Computed values

At the r²SCAN level, Sc2Ga3N5 (space group P63mc) shows a total magnetic moment of 0.00 μB per formula unit.
At the r²SCAN+rVV10 level, ThI3Cl (space group P41) shows a total magnetic moment of 0.00 μB per formula unit.
At the HSE level, Ni<sub>5</sub>Cu<sub>3</sub> intermetallic (space group Cmmm, no. 65) (remark: doubtful: it relaxed to a cell whose proportions differ from the given one's by over 8%) shows a total magnetic moment of 3.87 μB per formula unit.
At the GGA-PBE level, the sodium neodymium selenide NaNdSe<sub>2</sub> (space group R-3m, no. 166) (remark: 4f moments left out) shows a total magnetic moment of 0.00 μB per formula unit.
At the r²SCAN level, Tl2Mn3S6 (space group C2/m) shows a total magnetic moment of 11.0 μB per formula unit.
At the HSE level, the magnesium mercury fluoride Mg<sub>2</sub>HgF<sub>6</sub> (space group C2/m, no. 12) shows a total magnetic moment of 0.00 μB per formula unit.
At the r²SCAN level, Ba<sub>4</sub>GeSb (space group Pnma, no. 62) shows a total magnetic moment of 0.00 μB per formula unit.
According to r²SCAN+rVV10, the scandium manganese cobalt silicide Sc<sub>4</sub>MnCo<sub>6</sub>Si (space group P-3m1, no. 164) (remark: the magnetic order is undecided) has a total magnetic moment of 0.00 μB per formula unit.
According to r²SCAN, RbTa<sub>8</sub>C<sub>4</sub>Se<sub>8</sub> (space group R3m, no. 160) has a total magnetic moment of 0.00 μB per formula unit.
At the HSE level, wakefieldite (YVO<sub>4</sub>) shows a total magnetic moment of 0.00 μB per formula unit.
According to r²SCAN, Sc<sub>2</sub>W<sub>2</sub>AlC<sub>2</sub>N (space group P6<sub>3</sub>/mmc, no. 194) has a total magnetic moment of 0.00 μB per formula unit.
According to r²SCAN, CrCoIrPdPtZn<sub>3</sub> (space group Pmma, no. 51) has a total magnetic moment of 0.00 μB per formula unit.
According to r²SCAN+rVV10, Li4Sr3Ge4 (space group Immm) has a total magnetic moment of 0.00 μB per formula unit.
According to r²SCAN+U, Mn2As2O7 (space group C2/c) has a total magnetic moment of 0.00 μB per formula unit.
According to OFR2, Hf<sub>2</sub>Cu<sub>3</sub>Ga intermetallic (space group R-3m, no. 166) (remark: another spin order may be lower) has a total magnetic moment of 1.83 μB per formula unit.
At the r²SCAN level, SiB<sub>24</sub>C (space group P-4n2, no. 118) shows a total magnetic moment of 0.00 μB per formula unit.
According to r²SCAN, MgWRh<sub>2</sub> intermetallic (space group P4/mmm, no. 123) has a total magnetic moment of 0.00 μB per formula unit.
At the r²SCAN level, the cesium sodium hydride CsNaH<sub>2</sub> (space group C2/c, no. 15) shows a total magnetic moment of 0.00 μB per formula unit.
According to r²SCAN, Fe2CoAl (space group P4/nmm) has a total magnetic moment of 6.2 μB per formula unit.
According to r²SCAN, TlPb<sub>6</sub>NiSbSi<sub>6</sub>O<sub>21</sub> (space group R-3, no. 148) (remark: the magnetic order is undecided) has a total magnetic moment of 2.00 μB per formula unit.
At the optB86b-vdW level, the tantalum selenide TaSe<sub>3</sub> (space group Pnma, no. 62) shows a total magnetic moment of 0.00 μB per formula unit.
According to HSE, Hf3Zr4GeO16 (space group P-4) has a total magnetic moment of 0.00 μB per formula unit.
At the r²SCAN level, Mn<sub>2</sub>Co intermetallic (space group C2/m, no. 12) shows a total magnetic moment of 0.00 μB per formula unit.
According to r²SCAN, the barium yttrium gallium telluride Ba<sub>2</sub>YGaTe<sub>5</sub> (space group Cmc2<sub>1</sub>, no. 36) has a total magnetic moment of 0.00 μB per formula unit.
At the r²SCAN+rVV10 level, C12H20CuN12Na2O18 (space group P-1) shows a total magnetic moment of 1.00 μB per formula unit.
According to GGA-PBE, La2FeTiO6 (space group P4/mmm) (remark: another spin order may be lower) has a total magnetic moment of 3.33 μB per formula unit.
According to r²SCAN+U, AlV<sub>3</sub>O<sub>6</sub>F<sub>2</sub> (space group Pmma, no. 51) (remark: the magnetic order is undecided) has a total magnetic moment of 4.00 μB per formula unit.
According to GGA-PBEsol, Pb2FeWO6 (space group Fm-3m) has a total magnetic moment of 4.0 μB per formula unit.
At the r²SCAN level, YbPt<sub>2</sub> intermetallic (space group Fd-3m, no. 227) shows a total magnetic moment of 0.00 μB per formula unit.
At the rVV10 level, the tungsten niobium vanadium telluride W<sub>2</sub>NbVTe<sub>8</sub> (space group Imm2, no. 44) (remark: another spin order may be lower) shows a total magnetic moment of 1.78 μB per formula unit.
At the HSE level, the platinum tin oxide PtSnO<sub>4</sub> (space group I4<sub>1</sub>md, no. 109) shows a total magnetic moment of 0.00 μB per formula unit.
At the v2-sregTM level, the barium ruthenium iron oxide Ba<sub>2</sub>RuFeO<sub>6</sub> (space group Fm-3m, no. 225) (remark: other calculations of this phase find no net moment) shows a total magnetic moment of 7.67 μB per formula unit.